Simulation summary

At the r2SCAN level, Fe₃Sb₂Ti₂ (R3m, rhombohedral) (temperature: 600 K) shows a Λ_median of heat-carrying phonons of 18 nm, a median group speed of heat-conducting phonon modes of 2.9 km s⁻¹ and a median lifetime of heat-carrying phonons of 5.9 ps.
According to r2SCAN+rVV10, HO₃PSn (Cc, monoclinic) (temperature: 300 K) has a Λ_median of heat-carrying phonons of 27 nm, a median group speed of heat-conducting phonon modes of 2.1 km s⁻¹ and a median lifetime of heat-carrying phonons of 11 ps.
According to r2SCAN, Cu2MgSiSe2S2 (Fmm2) (at 300 K) has a Λ_median of heat-carrying phonons of 120 nm, a median group speed of heat-conducting phonon modes of 2.5 km s⁻¹ and a median lifetime of heat-carrying phonons of 43 ps.
At the r2SCAN+U level, Li2CoW2O8 (P-1) (at 600 K) shows a Λ_median of heat-carrying phonons of 11 nm, a median group speed of heat-conducting phonon modes of 2.8 km s⁻¹ and a median lifetime of heat-carrying phonons of 3.6 ps.